rVV10 gives CrIBr2 in C2 (no spin) an energy relative to the ferromagnetic start of 1346 meV per Cr atom.